DFT results

At the r2SCAN+rVV10 level, Sn4Te4SeS (P2/m, no. 10) shows an average nearest-neighbor distance around Se (CN = 6) of 2.949 angstrom and an average nearest-neighbor distance around S (CN = 6) of 2.915 angstrom.